First-principles data

Compound; Symmetry; Theory; Remark; Result
GeV2F12; P21; r2SCAN+U+rVV10; the magnetic order is undecided; net moment per formula unit 2.00 μB
L12 MnPt3; -; r²SCAN; -; total magnetic moment 4.65 μB/formula unit
Cu15AuP16N32; I-4; r²SCAN; -; net moment 0.00 μB per formula unit
sulvanite NbCu3S4; -; r2SCAN+rVV10; -; total magnetic moment 0.00 μB/formula unit
SnSmF7; P21/c; r²SCAN; 4f moments left out; total spin moment 0.00 μB/formula unit
NiPd2CoFe3Mn; C2/m; HSE06; another spin order may be lower; net moment per formula unit 16.79 μB
CuHfF2; I4/mmm; r²SCAN; the magnetic order is undecided; net moment 0.14 μB/formula unit
MgBaTeSe; P63mc; r2SCAN+rVV10; -; net magnetic moment 0.00 μB per formula unit
SnZnMg; F-43m; r²SCAN; -; net magnetic moment per formula unit 0.00 μB
defect chalcopyrite Al2HgS4; -; GGA-PBE; -; total magnetic moment 0.00 μB/formula unit
MnB3; C2/m; r²SCAN; -; net magnetic moment 0.00 μB/formula unit
chalcopyrite AlAgTe2; -; HSE06; -; net moment 0.00 μB/formula unit
NiErSi; Pnma; r²SCAN; 4f moments left out; total spin moment 0.00 μB per formula unit
Cs2NaMnH6; P-3m1; GGA-PBEsol; another spin order may be lower; net moment 2.0 μB per formula unit
Co5MgSr12Si12O42; P1; r2SCAN+U; the magnetic order is undecided; total magnetic moment per formula unit 3.00 μB
CrTiHfC3; P-6m2; r²SCAN; -; magnetic moment 0.00 μB/formula unit